DFT results

rev-vdW-DF2 gives Si<sub>2</sub>Te<sub>3</sub> [P-31m] a magnetic moment of 0.00 μB/formula unit. r2SCAN gives V<sub>2</sub>CuSn [P4mm] a total spin moment of 0.00 μB/formula unit. r2SCAN gives K4Na2Co2O5 [P42/mnm] a net magnetic moment of 0.00 μB per formula unit. r2SCAN gives Cr<sub>3</sub>NiBi<sub>4</sub> [P-3m1] (remark: another spin order may be lower) a total magnetic moment of 10.84 μB per formula unit. r2SCAN gives Ni2Pd4AgAu3 [C2/m] (remark: the magnetic order is undecided) a total magnetic moment of 2.86 μB/formula unit. r2SCAN predicts that kilchoanite (Ca<sub>3</sub>Si<sub>2</sub>O<sub>7</sub>) has a M<sub>tot</sub> per f.u. of 0.00 μB. r2SCAN gives V7Os5Be4 [P2] a total magnetic moment per formula unit of 0.00 μB. r2SCAN predicts that Y4AgSe3 [Cmmm] has a M<sub>tot</sub> per f.u. of 0.00 μB. LDA predicts that Fe3Pd5 [P4/mmm] has a net magnetic moment of 10.38 μB per formula unit. MS2 gives NbMn2 [P63/mmc] a magnetic moment of 0.30 μB/formula unit. PBE gives SrCo<sub>9</sub>P<sub>5</sub> [P6<sub>3</sub>/mmc] a net moment of 0.00 μB/formula unit. r2SCAN predicts that SrRh<sub>3</sub>Si<sub>2</sub> [P6/mmm] has a total spin moment of 0.00 μB per formula unit.